Q: What does r2SCAN give for tetragonal BiO₄P (space group P4/nbm, #125)?
A: The theoretical density is 7.13 g/cm3, the ΔE vs. competing phases is 108 meV atom⁻¹ and the cohesive energy is 4.82 eV atom⁻¹.
In experiments on BiO4P (P21/m), the density is 6.323 g/cm³.

Q: What does r²SCAN+rVV10 give for tetragonal Br₂CeFr₂I₄ (space group I4/mmm, #139)?
A: The computed band gap is 0.86 eV.

Q: What does r2SCAN give for Na2CaSe2 (space group Pbcn)?
A: The volume per atom is 28.6 Å³ per atom.

Task: estimate the r²SCAN+rVV10 result for tetragonal AlF₄O₂Re (space group P4/mmm, #123).
Answer: width of the transparency window above the lowest plasmon 0.78 eV, hyperbolic bandwidth 2.86 eV, CIELAB chroma 3, L* 84, red–green coordinate a* -1 and CIE 1976 colour parameter b* 3

Q: What does PBEsol give for nickeline (AsNi) (space group P6₃/mmc, #194) (at a pressure of 5 GPa) (remark: without LO-TO splitting)?
A: The highest optical phonon frequency at Γ is 317 1/cm.

Task: estimate the r2SCAN result for cubic AuGeLi (space group F4̄3m, #216).
Answer: hyperbolic bandwidth 0.00 eV, CIELAB chroma 8, L* 93, red–green coordinate a* -2, CIE 1976 colour parameter b* 8 and lowest of the three principal plasma energies 7.40 eV

Q: What does HSE06 give for GaAlPSb (space group Pmm2) (-2.4% uniaxial strain along [010])?
A: The computed band gap is 0.80 eV.

Task: estimate the r²SCAN+rVV10 result for Rb3Mg2HgBi3 (space group Cmme).
Answer: volume per atom 37.2 Å³ per atom

Q: What does r²SCAN+rVV10 give for orthorhombic Ag₅Cl₂S₄V (space group Amm2, #38)?
A: The volume per atom is 21.2 Å³ per atom.

Q: What does r2SCAN give for cubic Ag₂InMg (space group Fm3̄m, #225)?
A: The formation energy per atom is -0.16 eV atom⁻¹.

Q: What does RPBE give for tetragonal CNNb₂Si₂ (space group P4mm, #99)?
A: The density of states within about 0.2 eV of the Fermi energy is 0.341 states/eV per atom.

Q: What does PBE give for the (010) surface of CoFe (space group P21/m) (10.0 Å film)?
A: The total magnetic moment per atom is 2.26 μB per atom.

Q: What does HSE06 give for tetragonal BeC₄Mg (space group P4₂/nnm, #134)?
A: The computed direct gap Eg^dir is 4.99 eV.

Task: estimate the r²SCAN+U result for MnF3 (space group I4/m).
Answer: theoretical density 3.37 g/cm3 and ΔE vs. competing phases 7 meV atom⁻¹
In experiments on MnF3 (triclinic, distorted rhombohedral, P-1), the density is 3.66 g/cm³ (powder, X-ray diffraction).

Task: estimate the r²SCAN+U result for monoclinic CoCuO₆Y₂ (space group P2₁/m, #11).
Answer: formation energy per atom -2.48 eV atom⁻¹

Task: estimate the r2SCAN result for orthorhombic CaMoO₇W (space group Pma2, #28).
Answer: total magnetic moment per atom 0.00 μB per atom

Task: estimate the GLLB-SC result for tetragonal H₂LiN (at a pressure of 4 GPa).
Answer: computed band gap 6.90 eV

Q: What does SevenNet-l3i5+D3(BJ) (machine-learned potential) give for rhombohedral AlInO₃ (space group R32, #155)?
A: The elastic constant C44 is 82.80 GPa, the frequency of the highest optical mode at Γ in the computed cell is 687.7 1/cm, the polycrystalline Poisson's ratio ν (Hill average) is 0.306, the polycrystalline longitudinal sound velocity is 7.299 km s⁻¹, the polycrystalline shear wave velocity is 3.855 km s⁻¹ and the θD^el is 582.1 K.

Task: estimate the PET-MAD-S 1.6 (machine-learned potential) result for La3ScN (space group Pm-3m).
Answer: softest optical mode frequency at q = 0 (negative if unstable) 71.11 1/cm

Q: What does PBEsol+DMFT at 600 K give for Na2FePo2 (space group Ibam) (double counting: following, kelvin: 600)?
A: The magnetic-ion share of the DOS at whichever edge of that gap has the smaller share is 0.0 %.

Task: estimate the derived from perturbation theory for the dielectric response (r²SCAN) result for monoclinic BiBr₂O (space group C2/m, #12).
Answer: in-plane birefringence Δn 0.060

Task: estimate the r²SCAN+rVV10 result for trigonal Hg₅S₆W₃ (space group P31m, #157).
Answer: formation energy per atom -0.54 eV atom⁻¹

Task: estimate the r²SCAN+U result for LiMn2AsO6 (space group R3).
Answer: ΔE vs. competing phases 19 meV atom⁻¹

Q: What does r2SCAN give for rhombohedral B₃Mo (space group R3̄m, #166)?
A: The theoretical density is 6.31 g/cm3, the ΔE vs. competing phases is 36 meV atom⁻¹, the cohesive energy is 6.35 eV atom⁻¹ and the DOS(EF) is 0.27 per eV per atom.